Compound; Space group; Theory; Net magnetic moment per formula unit [μB]
CaNi2CuIn2; P6/mmm; DFT-r2SCAN; 0.00
diindium selenide; P6_3/mmc; r²SCAN+rVV10; 0.00
NaAuTe; Pnma; DFT-r2SCAN; 0.00
CaY2Ni2; R-3m; DFT-r2SCAN; 0.00